Computed values

| Formula | Space group | Functional | Average Cs Bader charge [e] | Average K Bader charge [e] | Average Hg Bader charge [e] | Average Br Bader charge [e] |
|---|---|---|---|---|---|---|
| orthorhombic Cs2KHgBr5 | No. 36 | r2SCAN+rVV10 | 0.84 | 0.84 | 0.73 | -0.65 |